Calculated properties

β-trisilicon tetranitride / CHGNet 0.3.0 (machine-learned potential) / unit cell volume (14 atoms) 149.1 Å³ / volume per atom 10.65 Å³
La2TiNbO3N3 [R3] / DFT-r2SCAN / conventional cell volume (hexagonal axes, 30 atoms) 386.4 Å³ / volume per atom 12.88 Å³
InSc2B2N5 [#166] / DFT-PBEsol / conventional cell volume (hexagonal axes) 275.8 Å³ / number of atoms in the cell 30
Cd2CaBaO4 [#123] / SevenNet-0 (machine-learned potential) / unit cell volume 131.9 Å³ / number of formula units Z 1
RbPbH2 [C2] / DFT-HSE06 / volume of the unit cell (16 atoms) 498.7 Å³
VMg3O4 [#65] / DFT-r2SCAN / volume of the conventional unit cell 604.2 Å³ / number of atoms in the cell 64 / volume per atom 9.440 Å³
Cu2AgCd3Mg2 [#21] / vdW-DF-C09 / volume of the unit cell 272.1 Å³ / number of formula units Z 2 / volume per atom 17.01 Å³
CuIn3 [Pm-3m] / MACE-MPA-0 (machine-learned potential) / unit cell volume 91.12 Å³ / number of formula units Z 1
Zn4H2SCl4 [#156] / DFT-HSE06 / volume of the unit cell (Z = 3) 795.6 Å³
orthorhombic caesium lead bromide / PET-OMat-S (machine-learned potential) / conventional cell volume (20 atoms) 809.9 Å³ / volume per atom 40.49 Å³
Ga2Zn3Cd3 [#38] / DFT-PBEsol / cell volume V 288.3 Å³ / number of formula units Z 2
TbB4 [P4/mbm] / r2SCAN+D4 / unit cell volume 201.6 Å³ / number of atoms in the cell 20 / volume per atom 10.08 Å³
Ta2TiS2Se4 [#156] / r2SCAN+D3(BJ) / unit cell volume 195.9 Å³ / number of formula units Z 1
HgTe (mercury(II) telluride) [#216] / DFT-PBEsol / volume of the unit cell (Z = 4) 278.0 Å³ / volume per atom 34.75 Å³
ScBN2 [P3m1] / DFT-r2SCAN / unit cell volume 158.5 Å³ / number of formula units Z 4 / volume per atom 9.904 Å³
Ni3RuSiGe3 [#6] / MACE-MPA-0 (machine-learned potential) / unit cell volume 109.7 Å³ / number of formula units Z 1
VZr5N6 [#164] / DFT (LDA) (remark: not the ground state; doubtful) / unit cell volume 133.0 Å³ / number of atoms in the cell 12
CdW31 [#225] / DFT-r2SCAN / unit cell volume (128 atoms) 2047 Å³
C15 PbAu2 / DFT-PBEsol / unit-cell volume 503.1 Å³ / number of atoms in the cell 24 / volume per atom 20.96 Å³
BiRb3S3 [#198] / HSEsol / conventional cell volume (Z = 4) 933.8 Å³
ordered Zr3Mo0.5W1.5 [#38] / HISS (remark: doubtful: this method may have relaxed the cell to another structure than the given one) / unit cell volume 405.1 Å³ / number of atoms in the cell 20
BiN2F5 [#71] / rev-vdW-DF2 / cell volume (16 atoms) 285.8 Å³
AlHf6SiC4 [#187] / optB88-vdW / cell volume V (12 atoms) 177.9 Å³
B6O (hexaboron monoxide) [#166] / DFT-r2SCAN / cell volume (hexagonal axes) 307.0 Å³ / number of atoms in the cell 42
CoIrZrHf [#216] / DFT-PBEsol (remark: not the ground state) / unit cell volume 263.2 Å³ / number of formula units Z 4
L12 Pd3Y [#221] / DFT-PBEsol / cell volume V 66.92 Å³ / number of atoms in the cell 4
wurtzite magnesium telluride / HSE06+D3 / unit cell volume 128.2 Å³ / number of atoms in the cell 4
PbCsBr2Cl [#123] / DFT-PBEsol / cell volume V 194.7 Å³ / number of atoms in the cell 5 / volume per atom 38.95 Å³
Nb2TaTi2B6 [#65] / DFT-r2SCAN / unit cell volume (22 atoms) 229.2 Å³
TiZrHfN3 [#156] / PET-OMAD-S (machine-learned potential) / unit cell volume 65.06 Å³ / number of atoms in the cell 6
W2CoNi2Si4 [P3m1] / vdW-DF-cx / volume of the unit cell 125.3 Å³ / number of formula units Z 1
CrAsO4 (chromic arsenate) [#63] / DFT (LDA) (remark: not the ground state) / conventional cell volume 255.3 Å³ / number of formula units Z 4